Calculated properties

Q: What does r2SCAN+U give for NiSnF₆ (R-3, rhombohedral)?
A: The average QTAIM charge of Ni is 1.55 e, the average QTAIM charge of Sn is 2.87 e and the average QTAIM charge of F is -0.74 e.

Q: What does r2SCAN+rVV10 give for In4SbTe3 (I4/mmm)?
A: The average QTAIM charge of In is 0.64 e, the average QTAIM charge of Sb is -0.52 e and the average QTAIM charge of Te is -0.68 e.

Q: What does r2SCAN give for CdHF₃ (P2₁/c, monoclinic)?
A: The average QTAIM charge of Cd is 1.55 e, the average QTAIM charge of H is 0.75 e and the average QTAIM charge of F is -0.77 e.

Task: estimate the r2SCAN+rVV10 result for K3Au3Cl8 (C2/c).
Answer: average QTAIM charge of K 0.88 e, average QTAIM charge of Au 0.51 e and average QTAIM charge of Cl -0.52 e